Hf3 S4 Se1 Te1 in P1, #1; rVV10; average electron effective mass: 0.53 mₑ
I8 In2 Ru1 in C2/m, #12; r2SCAN+rVV10; average electron effective mass: 0.79 mₑ
KLi2Cu3As2 in R-3m; r²SCAN; average electron effective mass: 0.19 mₑ
Fe1 Li2 O4 Ti1 in Cc, #9; r2SCAN+U; average electron effective mass: 1.70 mₑ
Y2CrO5 in Pnma; r2SCAN+U; average electron effective mass: 11.00 mₑ
C$_{13}$H$_{14}$BrNO$_3$ in C2, #5; r2SCAN+rVV10; average electron effective mass: 3.40 mₑ
bismuth cuprate in I4cm, #108; r²SCAN; average electron effective mass: 3.70 mₑ
Br6 Cs1 Tl5 in C2/m, #12; r2SCAN+rVV10; average electron effective mass: 0.47 mₑ